Computed values

Co6Ir intermetallic (No. 166) / r2SCAN meta-GGA / magnetic moment 11.95 μB/formula unit